Calculated properties

1. Nb₇Ru (space group Im3̄m): r2SCAN+SOC volume 17 Å³ per atom